Q: What does r2SCAN+rVV10 give for MgMo6Te6 (C2/m)?
A: The E_exfol is 20.9 meV Å⁻², the exfoliation energy is 66 meV/atom, the N(EF) of the monolayer is 0.16 per eV per atom, the valence–conduction band overlap in the monolayer is 0.17 eV and the single-layer work function Φ is 4.44 eV.